Calculated properties

the orthorhombic Cd1 O10 Pb6 Te1 (011) surface [C222₁, #20] (terminated by 2 Pb (out of Pb₂O₂) over 2 O (out of Pb₂O₂) and PbO, from the bulk band edges) was studied in r²SCAN, where its E_vac − E_CBM equals 2.9 eV.